Pt5Fe (P-3m1, No. 164) was studied in PBE, where its volume of the unit cell (6 atoms) equals 90.83 Å³. Within r2SCAN+U, NiMgO2 (I41/amd, No. 141) is found to have a volume of the unit cell (16 atoms) of 147.0 Å³. Within PBEsol, ZnCdO2 (Cm, No. 8) is found to have a volume of the unit cell of 333.1 Å³ and a number of formula units Z of 6. Within r²SCAN, YMg3 (Pm-3m, No. 221) is found to have a volume of the unit cell of 101.6 Å³ and a number of formula units Z of 1. Within HSE06, Cd3MgS4 (I-42m, No. 121) is found to have a volume of the unit cell of 396.4 Å³, a number of formula units Z of 2 and a volume per atom of 24.77 Å³. Within SevenNet-0 (machine-learned potential), Ga3Co2Fe (P4/mmm, No. 123) is found to have a volume of the unit cell of 73.00 Å³, a number of atoms in the cell of 6 and a volume per atom of 12.17 Å³. Within PBE, BiSH (P4/nmm, No. 129) is found to have a volume of the unit cell of 103.0 Å³ and a number of formula units Z of 2. Within PBE+D3(BJ), Ag5CuSb2 (Pm) is found to have a volume of the unit cell of 146.6 Å³ and a number of atoms in the cell of 8.